DFT results

| crystal | space group | case | method | remark | result |
|---|---|---|---|---|---|
| Y6C3Te | P21/m | - | DFT (r2SCAN) | metallic, and in good metals electrons carry most of the heat | Pugh's ductility index (B/G) 1.79; longitudinal wave speed cL 5.02 km s⁻¹; transverse sound velocity 2.84 km s⁻¹; average speed of sound 3.16 km s⁻¹; Debye temp. 335 K; minimum lattice thermal conductivity κ_min 0.76 W/mK |
| Sc4SiSe3 | I4/mmm | - | DFT (PBEsol) | - | net magnetization 0.00 μB per atom |
| ordered SrSe0.8S0.2 | I4/mmm | - | hybrid DFT (HSE06) | - | theoretical direct gap Eg^dir 3.14 eV; theoretical fundamental gap including spin–orbit effects 2.95 eV; theoretical minimum vertical band gap in the presence of SOC 3.00 eV |
| Cu3Zn4 | P63/m | - | DFT (r2SCAN) | - | CIELAB lightness L* 87; colour parameter a* 8; CIELAB b* 25; CIE 1976 a,b chroma 27 |
| Ir4Ni3W2 | C2/m | - | DFT (r2SCAN) | - | volume-normalized absorption cross section of a small nanosphere in water (400–700 nm) 7.7 μm²/μm³; volume-normalized absorption cross section of a small nanosphere in water (700–1350 nm) 3.7 μm²/μm³ |
| AuFeSb4 | P2/m | - | DFT (r2SCAN) | - | total DOS at the Fermi energy calculated with SOC 0.33 per eV per atom |
| Al4Ac3Si6 | P-3m1 | - | DFT (r2SCAN) | - | total DOS at the Fermi energy calculated with SOC 0.33 per eV per atom |
| Rh4Pd3LaO12 | Im-3 | - | DFT (r2SCAN) | - | nearest-neighbour bond length d(Pd–O) 2.00 Å; nearest-neighbour bond length d(Rh–O) 2.02 Å; nearest-neighbour bond length d(La–O) 2.63 Å |
| Cr2Sr3O6 | I4/mmm | at 300 K | r2SCAN+U | - | a-axis κph within one 100 nm crystallite 4.8 W/mK; κL along b in a single 100 nm grain 4.8 W/mK; c-axis κph within one 100 nm crystallite 2.3 W/mK |
| Zn2MgCuS4 | I-42m | - | DFT (r2SCAN) | - | CIELAB lightness L* 39; colour parameter a* -2; CIELAB b* -7; CIE 1976 a,b chroma 7 |
| Cu(001) on BP(110) (zinc blende structure) | - | - | r2SCAN+rVV10 | this method failed its lab check | ideal work of separation 2.48 J/m^2; work of adhesion (lesser of the work of separation and twice the metal surface energy) 2.48 J/m^2; θc 77 degrees |
| AlBe2LiTe4 | I-42m | point defect Na_Be | r2SCAN, against HSE06's band edges | - | dopant acceptor ionisation energy from the valence-band edge 0.25 eV; distance of the deepest charge transition level from the closer band edge 0.25 eV |